First-principles data

Compound & Symmetry & Method & Result \\
\hline
Ba$_{3}$V$_{4}$Ag$_{3}$ & C2/m & r2SCAN & unit cell volume 1085 Å³; number of formula units Z 4 \\
CrTl & Fd-3m & mBEEF & unit cell volume 340.5 Å³; number of formula units Z 8 \\
AgAuGa$_{2}$Te$_{8}$ & P$\bar{1}$ & MACE-MPA-0 (machine-learned potential) & unit cell volume 336.8 Å³; number of atoms in the cell 12; volume per atom 28.06 Å³ \\
AlB2-type UB$_{2}$ & - & BLYP & unit cell volume (Z = 1) 34.86 Å³ \\